KAlS₄ [P1̄] | r²SCAN+rVV10 | formation energy -0.94 eV per atom